First-principles data

Q: What does r2SCAN give for Fe2ZrSi (space group Fm-3m)?
A: The gap slope with pressure is 4.8 meV/GPa, the calculated gap slope with log volume is -1.05 eV and the hydrostatic bulk modulus is 219 GPa.

Q: What does G0W0 from r2SCAN, plus r2SCAN's shift by spin-orbit coupling give for thallium selenoiodide (space group P4/mnc) (on the r2SCAN+rVV10 structure)?
A: The calculated band gap is 2.23 eV.
Experiment gives it a band gap of 1.86 eV.

Task: estimate the HSE06 result for CuAsSe (space group P21/m) (on the lattice of AgAsSe).
Answer: density of states within about 0.2 eV of the Fermi level 0.044 states/eV per atom

Q: What does r2SCAN give for NiCeC2 (space group Amm2) (remark: in its own antiferromagnetic order)?
A: The net magnetic moment is 0.00 μB per atom.

Q: What does r2SCAN give for ScTaAl2 (space group P4/mmm)?
A: The colour CIELAB (L*) is 77, the colour CIELAB (a*) is 0.00, the colour CIELAB (b*) is 1 and the colour CIELAB (C*) is 1.

Q: What does r2SCAN give for Sn3AlNi4Ca2 (space group P-4m2)?
A: The states at the Fermi level is 0.60 per eV per atom.

Q: What does r2SCAN give for AgTmKO2 (space group P3)?
A: The density is 7.12 g/cm³, the energy above competing phases is 64 meV/atom and the states at Fermi level is 0.06 per eV per atom.

Task: estimate the r2SCAN+rVV10 with HSE06 band edges result for Pnma Sn2S3(101) on Fd-3m Si(110).
Answer: valence offset (film less substrate) -0.484 eV and conduction offset (film less substrate) -0.376 eV